Simulation summary

Compound & Symmetry & Theory & Formation energy [eV atom⁻¹] \\
\hline
LuZr$_2$Co & Cmcm & PBEsol & -0.20 \\